Q: What does r²SCAN+SOC give for Cs₂TlCl₃ in #71?
A: The volume of the unit cell (12 atoms) is 472.4 Å³.

Q: What does r²SCAN+rVV10 give for BaAc₂I₈ in #12?
A: The volume of the unit cell is 971.1 Å³, the number of atoms in the cell is 22 and the volume per atom is 44.14 Å³.

Task: estimate the LDA result for LiZnGe in #186.
Answer: volume of the unit cell 91.13 Å³, number of atoms in the cell 6 and volume per atom 15.19 Å³

Q: What does PBEsol give for Cs₃KAg₂SbAs in #6?
A: The volume of the unit cell is 289.5 Å³, the number of formula units Z is 1 and the volume per atom is 36.18 Å³.

Task: estimate the r²SCAN result for Sc₃Mn₄Fe₁₄In₄Sn₁₄ in #65.
Answer: volume of the unit cell 1356 Å³, number of formula units Z 2 and volume per atom 17.39 Å³

Q: What does PBEsol give for In₃AlP₃As in #39?
A: The volume of the unit cell (32 atoms) is 786.5 Å³ and the volume per atom is 24.58 Å³.

Q: What does r²SCAN give for Ba₆AlGaO₁₀ in #121?
A: The volume of the unit cell is 613.8 Å³ and the number of formula units Z is 2.

Task: estimate the GFN1-xTB (tight binding) result for Pb₃SnSe₄ in #123.
Answer: volume of the unit cell (Z = 1) 200.0 Å³